Within r2SCAN meta-GGA, monoclinic AmNa₂S₃ [C2/m] is found to have an Am 6d partial density of states at the Fermi level per eV per Am atom of 0.047, an Am 5f partial density of states at the Fermi level per eV per Am atom of 0.93 and a S 3p partial density of states at the Fermi level per eV per S atom of 0.20.

Within r2SCAN meta-GGA, hexagonal Ga₃Nb₂Ru [P6₃/mmc] is found to have a Nb 4d partial density of states at the Fermi level per eV per Nb atom of 1.19, a Ru 4d partial density of states at the Fermi level per eV per Ru atom of 1.13, a Ga 4s partial density of states at the Fermi level per eV per Ga atom of 0.012 and a Ga 4p partial density of states at the Fermi level per eV per Ga atom of 0.15.

tetragonal IrRh₆V [P4/mmm] was studied in r2SCAN meta-GGA, where its V 3d partial density of states at the Fermi level per eV per V atom equals 1.01, its Rh 4d partial density of states at the Fermi level per eV per Rh atom equals 0.86 and its Ir 5d partial density of states at the Fermi level per eV per Ir atom equals 1.53.

Within r2SCAN meta-GGA, monoclinic Ir₃Sr₂Zn₉ [C2/c] is found to have a Sr 4d partial density of states at the Fermi level per eV per Sr atom of 0.64, an Ir 5d partial density of states at the Fermi level per eV per Ir atom of 0.53 and a Zn 3d partial density of states at the Fermi level per eV per Zn atom of 0.012.

orthorhombic Ag₂CaGa₅ [Immm] was studied in r2SCAN meta-GGA, where its Ca 3d partial density of states at the Fermi level per eV per Ca atom equals 0.18, its Ag 4d partial density of states at the Fermi level per eV per Ag atom equals 0.053, its Ga 4s partial density of states at the Fermi level per eV per Ga atom equals 0.056 and its Ga 4p partial density of states at the Fermi level per eV per Ga atom equals 0.25.

tetragonal Co₂La₃N₃Si₂ [I4/mmm] was studied in r2SCAN meta-GGA, where its La 5d partial density of states at the Fermi level per eV per La atom equals 0.26, its La 4f partial density of states at the Fermi level per eV per La atom equals 0.045, its Co 3d partial density of states at the Fermi level per eV per Co atom equals 0.75, its Si 3p partial density of states at the Fermi level per eV per Si atom equals 0.16 and its N 2p partial density of states at the Fermi level per eV per N atom equals 0.11.

Within r2SCAN meta-GGA, orthorhombic Al₄Ba₇Ge₉ [Fmm2] is found to have a Ba 5d partial density of states at the Fermi level per eV per Ba atom of 0.50, an Al 3p partial density of states at the Fermi level per eV per Al atom of 0.21, a Ge 4s partial density of states at the Fermi level per eV per Ge atom of 0.039 and a Ge 4p partial density of states at the Fermi level per eV per Ge atom of 0.23.

tetragonal NdSb [P4/mmm] was studied in r2SCAN+rVV10, where its Nd 5d partial density of states at the Fermi level per eV per Nd atom equals 0.38, its Sb 5s partial density of states at the Fermi level per eV per Sb atom equals 0.011 and its Sb 5p partial density of states at the Fermi level per eV per Sb atom equals 0.16.

Within r2SCAN meta-GGA, orthorhombic CuSn₃Sr₂ [Fmmm] is found to have a Sr 4d partial density of states at the Fermi level per eV per Sr atom of 0.23, a Cu 3d partial density of states at the Fermi level per eV per Cu atom of 0.041, a Sn 5s partial density of states at the Fermi level per eV per Sn atom of 0.007 and a Sn 5p partial density of states at the Fermi level per eV per Sn atom of 0.19.

Within r2SCAN meta-GGA, monoclinic Au₇Mg₃ [C2/m] is found to have an Au 5d partial density of states at the Fermi level per eV per Au atom of 0.068.

Within r2SCAN+rVV10, tetragonal La₂PSb₂Sc₂ [I4/mmm] is found to have a La 5d partial density of states at the Fermi level per eV per La atom of 1.18, a La 4f partial density of states at the Fermi level per eV per La atom of 0.14, a Sc 3d partial density of states at the Fermi level per eV per Sc atom of 1.07, a Sb 5s partial density of states at the Fermi level per eV per Sb atom of 0.011, a Sb 5p partial density of states at the Fermi level per eV per Sb atom of 0.12 and a P 3p partial density of states at the Fermi level per eV per P atom of 0.13.

orthorhombic Co₅P₂Pa [Immm] was studied in r2SCAN meta-GGA, where its Pa 6d partial density of states at the Fermi level per eV per Pa atom equals 0.18, its Pa 5f partial density of states at the Fermi level per eV per Pa atom equals 0.48, its Co 3d partial density of states at the Fermi level per eV per Co atom equals 0.54 and its P 3p partial density of states at the Fermi level per eV per P atom equals 0.098.

Within r2SCAN meta-GGA, rhombohedral Ga₄Rh₃ [R3̄m] is found to have a Rh 4d partial density of states at the Fermi level per eV per Rh atom of 0.58, a Ga 4s partial density of states at the Fermi level per eV per Ga atom of 0.042 and a Ga 4p partial density of states at the Fermi level per eV per Ga atom of 0.27.

Within r2SCAN meta-GGA, Ca6Au5P [Cmmm] is found to have a Ca 3d partial density of states at the Fermi level per eV per Ca atom of 0.44, an Au 5d partial density of states at the Fermi level per eV per Au atom of 0.033 and a P 3p partial density of states at the Fermi level per eV per P atom of 0.12.

Pt8GaSi2 [C2/m] was studied in r2SCAN meta-GGA, where its Pt 5d partial density of states at the Fermi level per eV per Pt atom equals 0.32, its Ga 4s partial density of states at the Fermi level per eV per Ga atom equals 0.069, its Ga 4p partial density of states at the Fermi level per eV per Ga atom equals 0.22 and its Si 3p partial density of states at the Fermi level per eV per Si atom equals 0.20.

Within r2SCAN+rVV10, hexagonal AuNaTe [P6₃/mmc] is found to have an Au 5d partial density of states at the Fermi level per eV per Au atom of 0.022, a Te 5s partial density of states at the Fermi level per eV per Te atom of 0.00 and a Te 5p partial density of states at the Fermi level per eV per Te atom of 0.057.